r2SCAN predicts that tetragonal lithium iridium copper germanide (Li4IrCuGe2) (P-4m2, #115) has a conventional cell volume of 104.1 Å³ and a number of formula units Z of 1. revPBE+D3 predicts that KEuPSe4 (P21/m) has a conventional cell volume of 383.2 Å³ and a number of atoms in the cell of 14.